Within HSE12s, lanthanum dicarbide [No. 15] is found to have a unit-cell volume (Z = 4) of 205.6 Å³.
Within HISS, Ir5Ta [No. 12] is found to have a unit-cell volume of 172.4 Å³, a number of formula units Z of 2 and a volume per atom of 14.37 Å³.
Ga2La [No. 191] was studied in r2SCAN, where its unit-cell volume equals 71.76 Å³ and its number of formula units Z equals 1.
Within LDA, TiWCo4Ag2 [P-4m2] is found to have a unit-cell volume (Z = 1) of 99.22 Å³ and a volume per atom of 12.40 Å³.
GaZnPO [No. 4] was studied in r2SCAN+rVV10, where its unit-cell volume equals 1274 Å³ and its number of formula units Z equals 20.
Within r2SCAN, Y3Al5O12 garnet is found to have a unit-cell volume (Z = 8) of 1733 Å³.
Be2BaN2 [No. 140] was studied in PET-MAD-S 1.6 (machine-learned potential), where its unit-cell volume (20 atoms) equals 267.4 Å³.
copper(III) fluoride [No. 148] was studied in r2SCAN+rVV10, where its unit-cell volume (hexagonal axes) equals 283.9 Å³ and its number of formula units Z equals 6.
Within PBEsol, RbBrF2 [No. 166] is found to have a unit-cell volume (hexagonal axes, 12 atoms) of 323.8 Å³.
Within HSE06+D3, InAgGeSe4 [No. 82] is found to have a unit-cell volume of 349.7 Å³, a number of formula units Z of 2 and a volume per atom of 24.98 Å³.
silver antimony sulfide [No. 62] was studied in PET-MAD-S 1.6 (machine-learned potential), where its unit-cell volume (Z = 4) equals 384.6 Å³.
Within PBEsol, AlInCs2Cl6 [No. 225] is found to have a unit-cell volume of 1187 Å³, a number of formula units Z of 4 and a volume per atom of 29.66 Å³.
Rh3Mg3Ge [No. 166] was studied in r2SCAN, where its unit-cell volume (hexagonal axes) equals 335.2 Å³ and its number of atoms in the cell equals 21.
Within PBE, BiTiLa2O6 [No. 146] is found to have a unit-cell volume (hexagonal axes, 30 atoms) of 494.1 Å³.
Ta2SrTl2O7 [No. 139] was studied in r2SCAN, where its unit-cell volume (Z = 2) equals 364.3 Å³.
Within r2SCAN, Sc4CNSe2 [No. 10] is found to have a unit-cell volume (8 atoms) of 126.6 Å³.
Within r2SCAN+D3(BJ), Rn [Fm-3m] is found to have a unit-cell volume of 264.8 Å³ and a number of atoms in the cell of 4.
GaCd5Mn2 [No. 55] was studied in r2SCAN, where its unit-cell volume equals 303.0 Å³ and its number of atoms in the cell equals 16.
Within r2SCAN, HgZn5S3Te3 [No. 156] is found to have a unit-cell volume (12 atoms) of 301.0 Å³.
Within PET-OMat-S (machine-learned potential), Al4Au4TaBa [No. 99] is found to have a unit-cell volume (10 atoms) of 202.5 Å³ and a volume per atom of 20.25 Å³.
Within LDA, wurtzite cadmium sulphide [No. 186] is found to have a unit-cell volume (4 atoms) of 95.08 Å³.
Within rev-vdW-DF2, α-lead tetrafluorostannate is found to have a unit-cell volume (Z = 2) of 197.0 Å³.
MnCuO3 [No. 2] was studied in r2SCAN, where its unit-cell volume (Z = 2) equals 96.30 Å³ and its volume per atom equals 9.630 Å³.
CuPdLa2 [No. 123] was studied in PBEsol, where its unit-cell volume equals 93.34 Å³, its number of formula units Z equals 1 and its volume per atom equals 23.33 Å³.